Calculated properties

ordered Mg0.4Cd0.2Zn0.4O (space group R3m) | HSEsol+SOC | cell volume (hexagonal axes): 370.7 Å³ | number of atoms in the cell: 30
β-HgS (space group F-43m) | rSCAN | cell volume V (Z = 4): 210.1 Å³
Pt2Au (space group P-3m1) | r2SCAN meta-GGA | unit cell volume: 47.88 Å³ | number of formula units Z: 1
LiTaWO6 (space group Ima2) | DFT (PBE) | cell volume: 573.5 Å³ | number of atoms in the cell: 36
CuAu-ordered CuAlS2 | r2SCAN meta-GGA | unit cell volume (4 atoms): 73.32 Å³
AgCuPu2O8 (space group P-1) | r2SCAN+U | unit cell volume (12 atoms): 155.2 Å³
RhPt2Sn2 (space group P-3m1) | r2SCAN+SOC | unit cell volume: 95.51 Å³ | number of formula units Z: 1
Tc3Tl2S2 (space group C2/m) | r2SCAN+rVV10 | conventional cell volume (Z = 4): 535.4 Å³
Ge3Sn5 (space group Cm) | DFT (PBEsol) | volume of the conventional unit cell: 481.3 Å³ | number of atoms in the cell: 16
SrZn2As2 (space group P-3m1) | r2SCAN+rVV10 | cell volume: 110.3 Å³ | number of atoms in the cell: 5
NdPt3Be2 (space group Pnma) | r2SCAN meta-GGA | unit cell volume: 397.4 Å³ | number of atoms in the cell: 24
zinc-blende BeSe (space group F-43m) | DFT (PBEsol) | cell volume: 135.2 Å³ | number of atoms in the cell: 8